Simulation summary

compound; symmetry; system; functional; median mean free path of heat-carrying phonons [nm]; median vg of heat-carrying phonons [km s⁻¹]; median heat-carrier lifetime [ps]
Ni3B; Pnma; at 300 K; DFT-r2SCAN; 22; 3.0; 6.3